DFT results

cesium palladium fluoride (Cs3PdF5) [P4/mbm] / r²SCAN+rVV10 / net magnetization: 0.00 μ_B/atom
intermetallic NbMoNi6 [Pmm2] / r2SCAN / average Bader charge of Nb: 1.29 e / average Bader charge of Mo: 0.77 e / average Bader charge of Ni: -0.34 e